DFT results

KGe3As3 (space group Pnma) / HSE06 / computed Eg 1.16 eV
BaCoTeO6 (space group C2) / HSE06 / computed Eg 3.14 eV